Calculated properties

We ran HSE06 hybrid DFT on interstitial Se (Se(i)) in Mg2 Se1 Te1 in Cm, no. 8 (remark: further charges may be stable) and found that its (0/-2) thermodynamic transition level above the valence band edge is 2.31 eV and its (0/-2) thermodynamic transition level below the conduction band edge is 0.70 eV.
We ran vdW-DF2 on Ga3 Hf2 Ir3 Mg3 Ti1 in Imm2, no. 44 (+2.4% biaxial strain in the (001) plane) and found that its volume is 17.2 Å^3/atom.
We ran r2SCAN+U on La7 Mn8 O24 Sr1 in Pm-3m, no. 221 and found that its volume is 11.8 Å^3/atom.
When chalcopyrite ZnSnSb2(110) on top of chalcopyrite CuInTe2(110) is calculated with r2SCAN+rVV10 (remark: not checked against measurements), the VBM of ZnSnSb2 relative to CuInTe2 is 0.20 eV and the CBM of ZnSnSb2 relative to CuInTe2 is -0.03 eV.
When holes in As1 Ir1 S4 in C2/m, no. 12 is calculated with HSE06 with spin–orbit coupling, the maximum S²σ/τ at 300 K is 44 ×10¹⁰ W/(m K² s), the maximum S²σ/τ at 600 K is 83 ×10¹⁰ W/(m K² s) and the maximum S²σ/τ at 900 K is 100 ×10¹⁰ W/(m K² s).
We ran DFT (PBEsol) on Co4 Cu1 Ni1 W2 in P4/nmm, no. 129 and found that its density of electronic states g(E) within roughly 0.4 eV on either side of the Fermi level is 0.927 states/eV per atom.
We ran HSE06 hybrid DFT on Al4 In1 Sb5 in I-4m2, no. 119 and found that its calculated bandgap energy is 1.69 eV.
When Ba1 Rh2 Si2 Sr1 in P4mm, no. 99 is calculated with r2SCAN+rVV10, the layer strain upon isolation from the bulk is 0.0 %, the interlayer distance in the bulk crystal is 9.37 Å and the minimum interatomic separation between neighbouring layers is 4.72 Å.
When Fe5 Ni1 Pt4 in Pmmm, no. 47 (+2.4% biaxial strain in the (001) plane) is calculated with DFT (PBEsol), the calculated bandgap energy is 0.00 eV.
When Mo13 N20 V6 in P-3, no. 147 is calculated with r2SCAN meta-GGA, the volume is 9.6 Å^3/atom.
When Al2 Cs2 P2 S1 in C2/m, no. 12 is calculated with HSE12s+SOC, the lowest optical-branch frequency at the BZ center (negative for an imaginary mode) is 49.98 cm⁻¹.
When a substitutional Si impurity at the Al site (SiAl) in Al7 N8 Y1 in Cm, no. 8 (site 4b at 0.25 0.26 0.51) is calculated with DD-RSH-CAM (remark: further charges may be stable), the (+1/0) thermodynamic transition level above the valence band edge is 5.18 eV and the (+1/0) thermodynamic transition level below the conduction band edge is 0.05 eV.
We ran r2SCAN meta-GGA on Ge2 Mn2 Yb1 in I4/mmm, no. 139 and found that its plasma energy ħω_p is 1.69 eV, its root-mean-square Fermi velocity is 2.10 ×10⁵ m/s, its resistivity–mean free path product (ρλ) is 37.8 ×10⁻¹⁶ Ω m², its ħω_p,min is 1.59 eV, its ωp,max is 1.74 eV and its electrical resistivity times electron mean free path (ρ·λ) for transport along the best axis is 35.8 ×10⁻¹⁶ Ω m².
We ran r2SCAN meta-GGA on Cu1 In1 Se3 Zr1 in P2_1/m, no. 11 and found that its calculated bandgap energy is 0.35 eV.
When As on Ga's site next to O on As's site in zinc-blende GaAs in F-43m is calculated with HSE06 hybrid DFT, the M_tot (q = +1) is 0 μB and the M_tot (q = -1) is 0 μB.
We ran r2SCAN meta-GGA on Pt5 Rh4 V4 in I4/m, no. 87 and found that its ΔEf is -0.47 eV per atom.